Simulation summary

CaInNbO5 (calcium indium niobium oxide) in #15 by r²SCAN + SOC -> spin splitting ΔEVB 0.00 meV, valence-band spin-splitting strength αv 0.00 eV Å, spin splitting ΔCB 0.00 meV, spin-splitting strength α in the conduction band 0.00 eV Å
Pb4Fe3O8Br in P4/mmm by r²SCAN+U (remark: has imaginary modes; without LO-TO splitting) -> highest Γ-point phonon frequency 691 1/cm